Calculated properties

At the DFT (r2SCAN) level, Y3In2Al2 (C2/m) shows a unit-cell volume of 350.7 Å³, a number of formula units Z of 2 and a volume per atom of 25.05 Å³.
According to r2SCANh, triclinic Ba24UMo7O48 (P-1) has a unit cell volume of 1357 Å³ and a number of formula units Z of 1.
At the DFT (r2SCAN) level, V6CrGe (Pm-3) shows a unit cell volume (Z = 1) of 105.4 Å³.
At the MS0 level, tetragonal CaMg2Au2 (I4/mmm) shows a unit cell volume of 221.5 Å³, a number of atoms in the cell of 10 and a volume per atom of 22.15 Å³.
At the vdW-DF-cx level, B2 ZrRu (Pm-3m) shows a cell volume V (Z = 1) of 33.94 Å³.
At the PET-OMAD-S (machine-learned potential) level, InN (F-43m) shows a unit cell volume of 124.3 Å³ and a number of atoms in the cell of 8.
At the DFT (r2SCAN) level, YMn2Si2 (I4/mmm) shows a volume of the unit cell (10 atoms) of 158.0 Å³ and a volume per atom of 15.80 Å³.
At the r2SCAN-L level, tetragonal TiPt3 (I4/mmm) shows a unit cell volume of 123.4 Å³, a number of formula units Z of 2 and a volume per atom of 15.43 Å³.
According to DFT (PBEsol), orthorhombic InGa2AlP2N2 (Pmm2) has a volume of the unit cell (8 atoms) of 130.0 Å³.
According to HSE06+D3, orthorhombic NSF3 (Pnma) has a conventional cell volume (20 atoms) of 312.4 Å³.
According to hybrid DFT (HSE06), cubic Tl3InF6 (Fm-3m) has a unit cell volume of 838.0 Å³, a number of atoms in the cell of 40 and a volume per atom of 20.95 Å³.
According to r2SCAN+rVV10, monoclinic KHF (C2/m) has a volume of the unit cell (Z = 4) of 201.5 Å³.